At the BLYP level, TaMo$_5$ (P4/mmm, tetragonal) shows a volume of the unit cell of 100.9 Å³ and a number of formula units Z of 1.
At the r2SCAN meta-GGA level, Ba$_3$ScInN$_4$ (P2$_1$/m, monoclinic) shows a volume of the unit cell of 397.1 Å³, a number of atoms in the cell of 18 and a volume per atom of 22.06 Å³.
According to rVV10, ordered Sn$_{0.5}$Ge$_{0.5}$O (Pc, monoclinic) has a volume of the unit cell of 147.3 Å³, a number of atoms in the cell of 8 and a volume per atom of 18.41 Å³.
At the SCAN level, Rb$_2$Sn$_2$O$_3$ (R$\bar{3}$m, rhombohedral) shows a volume of the unit cell (hexagonal axes) of 483.1 Å³ and a number of formula units Z of 3.
According to r2SCAN meta-GGA, RbKZnO$_2$ (I4mm, tetragonal) has a volume of the unit cell of 216.0 Å³, a number of atoms in the cell of 10 and a volume per atom of 21.60 Å³.
At the vdW-DF2 level, IrAsTe (P213) shows a volume of the unit cell (Z = 4) of 270.7 Å³.
According to DFT (PBEsol), MgAu$_2$SiSe$_4$ (Pmn2$_1$, orthorhombic) has a volume of the unit cell (16 atoms) of 381.6 Å³.
According to DFT-LDA, BaZn$_3$Al$_4$ (P4/mmm, tetragonal) has a volume of the unit cell (Z = 1) of 153.5 Å³.
According to DFT-LDA, BiSbSe3 (Immm) has a volume of the unit cell of 526.1 Å³ and a number of formula units Z of 4.
At the PET-OMat-S (machine-learned potential) level, MgPd$_2$Ag (Fm$\bar{3}$m, cubic) shows a volume of the unit cell (16 atoms) of 260.8 Å³.
At the BEEF-vdW level, Pt3AuCd4 (P4/mmm) shows a volume of the unit cell (Z = 1) of 148.4 Å³ and a volume per atom of 18.55 Å³.
At the DFT-LDA level, Hf$_5$CoZn$_4$ (P4/mmm, tetragonal) shows a volume of the unit cell (Z = 1) of 162.9 Å³.
At the DFT (PBEsol) level, ZnGeSe$_3$ (R$\bar{3}$, rhombohedral) shows a volume of the unit cell (hexagonal axes, Z = 6) of 665.1 Å³.
According to DFT (PBEsol), In$_2$O$_3$ (P$\bar{3}$m1, trigonal) has a volume of the unit cell (Z = 1) of 61.79 Å³.
According to DFT-LDA, Ga2NAs (R3m) has a volume of the unit cell (hexagonal axes, Z = 3) of 196.3 Å³.
At the r2SCAN meta-GGA level, MoW$_2$N$_3$ (I4/mmm, tetragonal) shows a volume of the unit cell of 123.3 Å³ and a number of atoms in the cell of 12.
At the r2SCAN meta-GGA level, YRh$_6$Si$_3$P (P$\bar{6}$m2, hexagonal) shows a volume of the unit cell (11 atoms) of 157.3 Å³.
At the MACE-MPA-0 (machine-learned potential) level, NiAgCu$_2$ (P2/m, monoclinic) shows a volume of the unit cell of 53.32 Å³, a number of atoms in the cell of 4 and a volume per atom of 13.33 Å³.
According to DFT-LDA, bcc In has a volume of the unit cell of 50.48 Å³ and a number of atoms in the cell of 2.
At the DFT (PBEsol) level, Al2PAs (I-42d) shows a volume of the unit cell of 345.7 Å³ and a number of atoms in the cell of 16.
According to DFT (PBEsol), CdBe$_4$Te$_5$ (I$\bar{4}$m2, tetragonal) has a volume of the unit cell of 483.4 Å³ and a number of atoms in the cell of 20.
At the r2SCAN meta-GGA level, NbNi$_4$Zn (F$\bar{4}$3m, cubic) shows a volume of the unit cell of 289.7 Å³ and a number of formula units Z of 4.
At the DFT (PBEsol) level, ScPt$_5$Ge (P4/mmm, tetragonal) shows a volume of the unit cell of 111.0 Å³ and a number of atoms in the cell of 7.
At the rVV10 level, C$_8$H$_8$Cl$_4$ (P2$_1$/c, monoclinic) shows a volume of the unit cell (Z = 2) of 473.4 Å³.